Calculated properties

formula & space group & case & functional & remark & result \\
\hline
Na$_{14}$F$_{13}$ & Fm-3m & - & an independent-particle absorption spectrum (r²SCAN, shifted to HSE06's gap) & - & birefringence (λ = 589 nm) 0.000 \\
LaPtAu & F-43m & - & DFT-r2SCAN & - & mass per unit volume 10.61 g/cm3; formation energy with respect to competing phases 441 meV atom⁻¹; cohesive energy 4.92 eV/atom; density of states at the Fermi level 0.06 per eV per atom \\
KAuTe & Pmma & temperature: 600, doping: 20 & DFT-r2SCAN & - & ratio of best-axis to polycrystalline power factor (p-type) 2.31 \\
β-CoAl & - & - & DFT-PBEsol & doubtful & average electron speed at the Fermi level 2.944 10⁵ m/s \\
Sr3Ge2N2 & P21/m & - & DFT-PBE & - & ΔE$_f$ -0.66 eV/atom \\
(2/3 ML F + 1/3 ML N)/Ge(111) under an applied strain of +1% & - & - & LDA & counted from the hydrogen-terminated face & surface stress change 2.86 N/m \\
SmCo3Ga2 & P6/mmm & - & DFT-PBE & - & ΔE$_f$ -0.34 eV/atom \\
TaO & Fm-3m & - & DFT-r2SCAN & - & computed band gap 0.00 eV \\